Computed values

Within r2SCAN with HSE06 band edges, Mg at the Y position (MgY) in Y2ZnS4 (Pnma) (site 4a at 0 0 0, in the growth that favours it most) is found to have an E_f(q = +3, E_F = E_VBM) of 0.40 eV, an E_f(q = +2, E_F = E_VBM) of 1.02 eV, an E_f(q = +1, E_F = E_VBM) of 1.62 eV, an E_f(q = 0, E_F = E_VBM) of 1.38 eV and an E_f(q = -1, E_F = E_VBM) of 1.85 eV. Within r2SCAN+rVV10, Cs2TlYBr6 (P21/c) is found to have a zz component of the Y electric-field-gradient tensor in its principal axis system of 0.89 ×10²¹ V/m² and a (V_xx − V_yy)/V_zz at the Y site of 0.71. Sn3NbTe5 (Cmcm) was studied in r2SCAN+rVV10, where its enthalpy of formation equals -0.08 eV per atom. Within r2SCAN+rVV10, KTl3Sb2Se6 (C2/m) is found to have a minimum Sb–Se interatomic distance of 2.63 angstrom, a minimum Tl–Se interatomic distance of 2.76 angstrom and a minimum K–Se interatomic distance of 3.26 angstrom. A S vacancy (VS) in pirquitasite (Ag2ZnSnS4) (I-4) (in the growth that favours it most) was studied in r2SCAN with HSE06 band edges (remark: further charges may be stable), where its E_form (E_F at midgap) equals 1.35 eV. Within HSE06, BaPt2Sb2 (P21/m) is found to have a theoretical E_g of 0.00 eV. When BaPt2Sb2 (CaBe2Ge2 type, P4/nmm) is measured, the band gap is 0 eV (a metal, no gap). Within r²SCAN, KNaTiF6 (Pnma) is found to have a volume of 14.8 Å³/atom. AuInSe2 (C2) was studied in GGA-PBEsol, where its bulk modulus K equals 29 GPa. LaAg4Si2 (Cmmm) was studied in r²SCAN, where its shear modulus G equals 42 GPa and its Young's modulus equals 109 GPa. tetragonal BiOI(001) grown on PbFCl-type LaSF(001) was studied in r2SCAN+rVV10 with HSE06 band edges, where its valence band offset of BiOI with respect to LaSF equals -0.557 eV and its conduction band offset of BiOI with respect to LaSF equals -0.899 eV. Within r²SCAN, a statistically disordered mixed crystal of GdGa0.125Sc0.875O3 (Pnma) is found to have a site-averaged size of the atomic-sphere spin moment on gadolinium of 6.85 μ_B. Within r²SCAN, Mg14InBi (P-6m2) is found to have a first-neighbor distance r(Mg–Mg) of 3.14 angstrom, a minimum Mg–In interatomic distance of 3.17 angstrom and a minimum Mg–Bi interatomic distance of 3.19 angstrom. InAl3N4 (P3m1) (at 16 GPa) was studied in GGA-PBEsol, where its lowest Γ-point phonon frequency excluding acoustic modes (imaginary reported as negative) equals 85.89 cm^-1, its Tr(κ_L)/3 at room temperature equals 103.2 W/m-K, its lattice thermal conductivity perpendicular to the c axis at room temperature equals 138.2 W/m-K, its c-axis phonon thermal conductivity κ_ph at room temperature equals 33.22 W/m-K and its mean κ_lat of the monoisotopic crystal at room temperature equals 103.7 W/m-K. Within r2SCAN+U, the (110) surface of CoSO4 (Pnma) (ending in O over O, from the bulk band edges) is found to have a surface IP of 8.23 eV. Dy3CuGeSe7 (P63) was studied in r²SCAN, where its electron eff. mass (ab plane) equals 0.69 m₀ and its electron effective mass m_e* along the c direction equals 0.33 m₀. Within r²SCAN, CuGaRhS4 (P4122) is found to have a shear modulus G of 34.4 GPa, a Young's modulus of 92.8 GPa, a Poisson ratio of 0.35, a density of 4.98 g cm⁻³, a bulk modulus under hydrostatic loading of 103 GPa and an elastic anisotropy (universal index) of 0.01.